- Sr2Zn3(PO4)2(TeO3)2 (space group P21/c), CB electrons: r2SCAN+SOC Seebeck coefficient at 900 K (doping 1e+18 per cm³) -687 μV/K, Seebeck coefficient at 900 K (doping 1e+19 per cm³) -489 μV/K, Seebeck coefficient at 900 K (doping 1e+20 per cm³) -293 μV/K, Seebeck coefficient at 900 K (doping 1e+21 per cm³) -109 μV/K
- MoW2N3 (space group R32): HSE12s bulk modulus 429 GPa